Simulation summary

NiRu<sub>2</sub>Ir<sub>3</sub> (space group C2/m, No. 12)
functional: DFT-r2SCAN
volume of the unit cell (Z = 2): 161.3 Å³

La<sub>3</sub>O<sub>8</sub> (space group P-62m, No. 189)
functional: DFT-r2SCAN
unit cell volume (11 atoms): 199.1 Å³

Mg<sub>4</sub>Zn<sub>2</sub>As<sub>2</sub>Te<sub>3</sub> (space group P6<sub>3</sub>/mmc, No. 194)
functional: r2SCAN+rVV10
unit cell volume (22 atoms): 497.6 Å³
volume per atom: 22.62 Å³

Si<sub>2</sub>GeSn (space group Cm, No. 8)
functional: GFN1-xTB (tight binding)
unit cell volume: 389.5 Å³
number of formula units Z: 4

hexagonal Be<sub>3</sub>N<sub>2</sub>
functional: DFT-PBEsol
volume of the conventional unit cell: 68.86 Å³
number of atoms in the cell: 10
volume per atom: 6.886 Å³

benitoite-type BaTiSi<sub>3</sub>O<sub>9</sub>
functional: PBEsol, at 300 K with vibrations, on the crystal relaxed again in that
unit cell volume: 376.9 Å³
number of atoms in the cell: 28

BaSr3RhAu (space group Pmm2)
functional: PET-OMat-S (machine-learned potential)
cell volume: 220.5 Å³
number of formula units Z: 1

Cr<sub>4</sub>GaC<sub>2</sub>P (space group P-6m2, No. 187)
functional: DFT-r2SCAN
volume of the conventional unit cell (Z = 1): 92.00 Å³
volume per atom: 11.50 Å³

ordered Na<sub>0.5</sub>Li<sub>1.5</sub>O (space group Ibam, No. 72)
functional: r2SCANh
unit cell volume: 226.3 Å³
number of atoms in the cell: 24

MgIn<sub>10</sub>Se<sub>10</sub>S<sub>6</sub> (space group R3m, No. 160)
functional: r2SCAN+rVV10
conventional cell volume (hexagonal axes): 2033 Å³
number of atoms in the cell: 81

Pt<sub>2</sub>AlCrO<sub>8</sub> (space group Immm, No. 71)
functional: r2SCAN+U
volume of the unit cell (24 atoms): 240.7 Å³
volume per atom: 10.03 Å³

WSi<sub>2</sub> (space group Fm-3m, No. 225)
functional: DFT-PBEsol
unit cell volume (12 atoms): 199.6 Å³